DFT results

Al5O6(BO3) (space group Cmc21)
functional: r²SCAN
11 component of the elastic stiffness tensor in Voigt notation: 341 GPa
12 component of the elastic stiffness tensor in Voigt notation: 112 GPa
13 component of the elastic stiffness tensor in Voigt notation: 134 GPa
22 component of the elastic stiffness tensor in Voigt notation: 240 GPa
23 component of the elastic stiffness tensor in Voigt notation: 124 GPa
33 component of the elastic stiffness tensor in Voigt notation: 267 GPa

C3H3O2N4I (space group P-1)
functional: r²SCAN+rVV10
45 component of the elastic stiffness tensor in Voigt notation: -1.5 GPa
46 component of the elastic stiffness tensor in Voigt notation: 5.6 GPa
56 component of the elastic stiffness tensor in Voigt notation: -0.5 GPa

C16H15AgN4O3S (space group P-1)
functional: r²SCAN+rVV10
44 component of the elastic stiffness tensor in Voigt notation: 4.1 GPa
55 component of the elastic stiffness tensor in Voigt notation: 7.8 GPa
66 component of the elastic stiffness tensor in Voigt notation: 6.3 GPa
14 component of the elastic stiffness tensor in Voigt notation: 0.5 GPa
15 component of the elastic stiffness tensor in Voigt notation: 2.9 GPa
16 component of the elastic stiffness tensor in Voigt notation: -2.4 GPa

C6H12Cl2MnN4O2 (space group P21/c)
functional: r²SCAN+rVV10
46 component of the elastic stiffness tensor in Voigt notation: -0.7 GPa

Ta-Rh compound Ta4Rh (space group I4/m)
functional: r²SCAN
16 component of the elastic stiffness tensor in Voigt notation: -1.8 GPa

ErRhGe (erbium rhodium germanide) (space group Pnma)
functional: r²SCAN
44 component of the elastic stiffness tensor in Voigt notation: 77.5 GPa
55 component of the elastic stiffness tensor in Voigt notation: 60.7 GPa
66 component of the elastic stiffness tensor in Voigt notation: 69.8 GPa

CaLaV2O6 (calcium lanthanum vanadium oxide) (space group Pm)
functional: r²SCAN+U
46 component of the elastic stiffness tensor in Voigt notation: -4.9 GPa

La-Pt-Au compound La3Pt8Au (space group R3m)
functional: r²SCAN
11 component of the elastic stiffness tensor in Voigt notation: 241 GPa
12 component of the elastic stiffness tensor in Voigt notation: 118 GPa
13 component of the elastic stiffness tensor in Voigt notation: 103 GPa
33 component of the elastic stiffness tensor in Voigt notation: 244 GPa
44 component of the elastic stiffness tensor in Voigt notation: 48.2 GPa
14 component of the elastic stiffness tensor in Voigt notation: -8.7 GPa